Compound; Symmetry; Case; observed; Functional; Result
AgPtRhO4; Imma; -; -; DFT-r2SCAN; "isochoric heat capacity (50 K) 26.6 J/(mol K); isochoric heat capacity (100 K) 53.9 J/(mol K); isochoric heat capacity (200 K) 101.5 J/(mol K); isochoric heat capacity (298 K) 130.9 J/(mol K); isochoric heat capacity (600 K) 161.7 J/(mol K); isochoric heat capacity (1000 K) 169.4 J/(mol K)"
tetragonal GdCoSi; P4/nmm; -; -; PBEsol+DMFT; electronic heat capacity coefficient γ 9.156 mJ/(mol K²)
2H-MoSe2; P63/mmc; -; heat capacity = 70.6 J/(mol K) (298.15 K); a learned potential, harmonic, at constant volume, on a structure that the potential relaxed and DFT didn't; harmonic heat capacity at 298 K by a learned potential 68.1 J/(mol K)
trigonal CrMnSb₂; P3̄m1; -; -; DFT-r2SCAN; "energy above hull 5 meV/atom; cohesive energy 3.14 eV/atom; states at Fermi level 0.36 per eV per atom; unenhanced Sommerfeld coefficient 3.36 mJ/(mol K²); density 6.71 g/cm³; formation energy with spin-orbit coupling -0.186 eV/atom"
multilayer Ti₃C₂ MXene; -; -; -; r2SCAN+DMFT at 600 K with a fixed double counting; "magnetic ions' share of the states at the poorer edge of the gap by DMFT, taken as 0 if there is no gap or a wide band sets it 0.00 %; electronic heat capacity coefficient by DMFT 3.45 mJ/(mol K²)"
Pd8AuP2; C2/m; -; -; DFT-r2SCAN; "energy above hull 15 meV/atom; cohesive energy 4.30 eV/atom; states at Fermi level 0.44 per eV per atom; unenhanced Sommerfeld coefficient 11.3 mJ/(mol K²); density 11.03 g/cm³; formation energy with spin-orbit coupling -0.385 eV/atom"
Sr2C12HF; P-6m2; element: Sr; -; r2SCAN, harmonic; "ratio of the lowest phonon gap's upper edge to its lower (1 if there is no gap) by r2SCAN 1; zero-point energy by r2SCAN 136.5 meV per atom; vibrational entropy at 298 K by r2SCAN 189 J/(mol K); mean frequency of Sr's vibrations by r2SCAN 100 cm⁻¹; mean force constant of Sr by r2SCAN 64 N/m; root-mean-square displacement of Sr along one axis at 0 K by r2SCAN 0.0468 Å"
rhombohedral Ga₂₇As₂₅N₂; R3m; -; -; DFT-r2SCAN; "energy above hull 63 meV/atom; cohesive energy 3.33 eV/atom; states at Fermi level 0.003 per eV per atom; unenhanced Sommerfeld coefficient 0.32 mJ/(mol K²); density 5.36 g/cm³"
orthorhombic Tm₃Ru; Pnma; -; -; DFT-r2SCAN; "energy above hull 0.0 meV/atom; states at Fermi level 0.54 per eV per atom; unenhanced Sommerfeld coefficient 5.08 mJ/(mol K²); density 10.14 g/cm³"
triclinic AgC₃N₂H₆S; P1̄; -; -; r2SCAN+rVV10; "vibrational entropy (50 K) 35 J/(mol K); vibrational entropy (100 K) 79 J/(mol K); vibrational entropy (200 K) 147 J/(mol K); vibrational entropy (298 K) 199 J/(mol K); vibrational entropy (600 K) 321 J/(mol K); vibrational entropy (1000 K) 438 J/(mol K)"
orthorhombic Ba₂Pt₃Zn₅; Ibam; -; -; DFT-r2SCAN; "energy above hull 44 meV/atom; cohesive energy 3.44 eV/atom; states at Fermi level 0.37 per eV per atom; unenhanced Sommerfeld coefficient 8.7 mJ/(mol K²); density 9.37 g/cm³; formation energy with spin-orbit coupling -0.567 eV/atom"
trigonal Sr₂LaTe₃; P3̄m1; -; -; r2SCAN+rVV10; "energy above hull 30 meV/atom; cohesive energy 4.55 eV/atom; states at Fermi level 0.32 per eV per atom; unenhanced Sommerfeld coefficient 4.56 mJ/(mol K²); density 5.42 g/cm³; formation energy with spin-orbit coupling -1.937 eV/atom"
monoclinic TiTa; P2₁/m; -; -; DFT-r2SCAN; "energy above hull 58 meV/atom; cohesive energy 6.27 eV/atom; states at Fermi level 1.13 per eV per atom; unenhanced Sommerfeld coefficient 5.32 mJ/(mol K²); density 10.78 g/cm³; formation energy with spin-orbit coupling 0.049 eV/atom"
Ta2Ga5Co; C222; -; -; PBEsol+DMFT; electronic heat capacity coefficient γ 24.664 mJ/(mol K²)
trigonal MgAs₂O₆; P3̄1m; -; -; DFT-r2SCAN; "vibrational entropy (50 K) 3.6 J/(mol K); vibrational entropy (100 K) 19.8 J/(mol K); vibrational entropy (200 K) 68.4 J/(mol K); vibrational entropy (298 K) 119.7 J/(mol K); vibrational entropy (600 K) 244.8 J/(mol K); vibrational entropy (1000 K) 351.9 J/(mol K)"
orthorhombic YScHf; Cmcm; -; -; DFT-r2SCAN; "energy above hull 109 meV/atom; cohesive energy 4.73 eV/atom; states at Fermi level 1.24 per eV per atom; unenhanced Sommerfeld coefficient 8.79 mJ/(mol K²); density 6.55 g/cm³; formation energy with spin-orbit coupling 0.107 eV/atom"